compound, symmetry, method, result
Ga2LiO6Sb, No. 15, r2SCAN, average Bader volume of Li 3.0 Å^3; average Bader volume of Ga 8.6 Å^3; average Bader volume of Sb 8.8 Å^3; average Bader volume of O 13.6 Å^3
Pd6PtTa2, No. 12, r2SCAN, average Bader volume of Ta 12.9 Å^3; average Bader volume of Pd 15.8 Å^3; average Bader volume of Pt 17.6 Å^3
Ho5PdSb2, No. 62, r2SCAN+rVV10, average Bader volume of Ho 19.8 Å^3; average Bader volume of Pd 33.6 Å^3; average Bader volume of Sb 38.3 Å^3
CrIrTe4, C2/m, r2SCAN+rVV10, average Bader volume of Cr 12.1 Å^3; average Bader volume of Ir 20.1 Å^3; average Bader volume of Te 29.7 Å^3